Simulation summary

compound & space group & case & method & share of the density of states projected onto magnetic ions at the poorer gap edge in dynamical mean-field theory (0 if there is no gap or a wide band sets it) [%] & electronic heat capacity coefficient by DMFT [mJ/(mol K²)] & experiment \\
\hline
NiPt & R$\bar{3}$m & double counting: fixed, bands: r2scan, kelvin: 600 & r2SCAN+DMFT at 600 K with a fixed double counting & 0.00 & 18.8 & Pt0.5Ni0.5 (alloy, disordered fcc, Fm-3m): Sommerfeld coefficient = 12.81 mJ/(mol K²) (polycrystal, disordered, low-temperature specific heat) \\